- zirconium niobium telluride Zr4NbTe4 in I4/m: Meep, on r2SCAN extinction ratio of the wire grid at 365 nm 20.6 dB, 365 nm transmittance as a wire-grid polarizer 66 %
- intermetallic LaMg5Ga2 in Immm: Meep, on r2SCAN extinction ratio of the wire grid at 365 nm 25.9 dB, 365 nm transmittance as a wire-grid polarizer 69 %
- titanium niobium carbide TiNb2C3 in C2/m, gap: HSE06, wavelength: 365, period: 100, width: 30, height: 150: Meep, on PBEsol extinction ratio of the wire grid at 365 nm 49.4 dB, 365 nm transmittance as a wire-grid polarizer 60 %
- gallium bismuth antimonide Ga8Bi3Sb5 in P-4: Meep, on r2SCAN+rVV10 extinction ratio of the wire grid at 365 nm 66.5 dB, 365 nm transmittance as a wire-grid polarizer 57 %